Calculated properties

- β-dimolybdenum nitride, neutral Mo vacancy, Mo-rich regime: r²SCAN defect formation energy (no ionic relaxation) 1.36 eV, variation of the total magnetic moment 0.0 Bohr magnetons
- Ruddlesden–Popper NaPrTiO4, neutral O vacancy, oxygen-rich environment, lattice site 4f at (x, y, z) = (0.75, 0.25, 0.26): r²SCAN defect formation energy (no ionic relaxation) 6.14 eV, ΔM_tot (excluding 4f moments) 0.0 Bohr magnetons
- rhombohedral yttrium tungsten oxide (Y6WO12) [R-3, rhombohedral], neutral Y vacancy, Y-rich regime: r²SCAN defect formation energy (no ionic relaxation) 15.51 eV, variation of the total magnetic moment 1 Bohr magnetons
- SrAlGe [P-6m2], neutral Ge vacancy, Ge-rich: r²SCAN (remark: ends as Al on Ge's site beside a vacancy of Al) defect formation energy (no ionic relaxation) 2.51 eV
- Ba4La2Cu6O13 [Fmmm], neutral O vacancy, site 4a at 0 0 0, O-rich: r²SCAN defect formation energy (no ionic relaxation) 1.53 eV, variation of the total magnetic moment 0.0 Bohr magnetons
- yavapaiite-type SrGe(PO4)2 [C2/m, monoclinic], neutral Sr vacancy, Sr-rich regime: r²SCAN defect formation energy (no ionic relaxation) 12.73 eV, variation of the total magnetic moment 0.0 Bohr magnetons
- cubic Y3Ga5O12 (YGG) [Ia-3d, cubic], neutral O vacancy, O-rich regime: r²SCAN defect formation energy (no ionic relaxation) 5.62 eV, variation of the total magnetic moment 0.0 Bohr magnetons
- tetragonal iridium zinc indium boride (Ir5ZnIn2B2) [P4/mbm, tetragonal], neutral Zn vacancy, Zn-rich regime: r²SCAN defect formation energy (no ionic relaxation) 1.82 eV
- Tc2MnBe16 [R3m], neutral Tc vacancy, site 3a at 0 0 0.33, Tc-rich: r²SCAN defect formation energy (no ionic relaxation) 3.19 eV, variation of the total magnetic moment 0.8 Bohr magnetons
- GaSiO3 [P-31m], neutral O vacancy, O-rich: r²SCAN defect formation energy (no ionic relaxation) 6.47 eV, variation of the total magnetic moment 0.0 Bohr magnetons
- tetragonal V-Ni-Al compound VNi3Al2 [P4/mmm, tetragonal], neutral vanadium vacancy, V-rich regime: r²SCAN (remark: ends as Ni on V's site beside a vacancy of Ni) defect formation energy (no ionic relaxation) 2.48 eV, variation of the total magnetic moment 2.8 Bohr magnetons
- theta-aluminum(III) oxide, neutral O vacancy, Wyckoff 4i, x = 0.5, y = 0, z = 0.76, oxygen-rich growth: r²SCAN defect formation energy (no ionic relaxation) 7.12 eV, variation of the total magnetic moment 0.0 Bohr magnetons